{"formula": "amorphous Si–Al–Y–Ta–O (10.7 at.% Si, 10 at.% Al, 9.3 at.% Y, 5.7 at.% Ta and 64.4 at.% O)", "xc": "r2SCAN meta-GGA", "remark": "a learned potential made the glass", "calculated gap with tail states [eV]": 4.125}
{"formula": "amorphous Ta–Si–Mg–O–N (16 at.% Ta, 13.2 at.% Si, 6.4 at.% Mg, 47.7 at.% O and 16.7 at.% N)", "xc": "HSE06 hybrid DFT", "remark": "a learned potential made the glass", "calculated gap with tail states [eV]": 3.717}